We ran r²SCAN+U+rVV10 on VScO2Cl2 (Pmm2, #25) and found that its main component V_zz of the EFG tensor at Sc is -3.28 ×10²¹ V/m², its EFG asymmetry parameter η at the Sc site is 0.29, its magnitude of e²qQ/h at the Sc site is 17.5 MHz, its highest zero-field quadrupole resonance frequency of the Sc nuclei is 3.71 MHz, its main component V_zz of the EFG tensor at V is -6.90 ×10²¹ V/m² and its EFG asymmetry parameter η at the V site is 0.45.